Computed values

CeCr₂Al₂₀ in Fd-3m by DFT (r2SCAN) => bulk modulus K 93 GPa